We ran MACE-MPA-0 (machine-learned potential) on Pt<sub>Ir</sub> (13-fold site) in Ti<sub>5</sub>MnIr<sub>6</sub> (Immm) (1/12 substitution) and found that its substitutional energy is -0.08 eV.
When P substituting for O (next to 2 Sc and 2 Y) in YSc2O4 (Cmcm) (1 in 24) is calculated with SOGGA (remark: doubtful: it includes the strain energy of another functional's geometry), the substitutional energy is 5.44 eV.
When Ag<sub>Ni</sub> in Ti<sub>3</sub>NiGe<sub>2</sub>Si<sub>2</sub> (Pm) (1/4 substitution) is calculated with r2SCAN, the substitutional energy is 1.53 eV.
We ran MACE-MPA-0 (machine-learned potential) on Ba substituting for Y in perovskite YGaO3 (Pnma) (1 in 8) and found that its substitutional energy is 4.33 eV.